Computed values

Formula, Space group, System, Method, Result
cubic Ti₃SnO, "Pm3̄m, No. 221", -, r2SCAN, density of states within about 0.2 eV of the Fermi energy 0.737 states/eV per atom; spin polarisation near the Fermi level -10.12 %; largest atomic spin magnetic moment 0.859 μ_B
orthorhombic Rh₅Ni, "Cmmm, No. 65", -, LDA, density of states within about 0.2 eV of the Fermi energy 1.720 states/eV per atom
In2AlP3, P-3m1, -3% biaxial strain in the (0001) plane, PBEsol, "density of states within about 0.2 eV of the Fermi energy 0.483 states/eV per atom; intraband plasma frequency ωp (isotropic average) 5.708 eV; ab-plane unscreened plasma frequency 5.803 eV; intraband plasma frequency ωp (E ∥ c) 5.515 eV; bulk resistivity × MFP, directional mean 11.30 10⁻¹⁶ Ω m²; basal-plane ρλ 10.61 10⁻¹⁶ Ω m²"
cubic UCo₄Sn, "F4̄3m, No. 216", +1% uniaxial strain parallel to [111], TASK, density of states within about 0.2 eV of the Fermi energy 1.056 states/eV per atom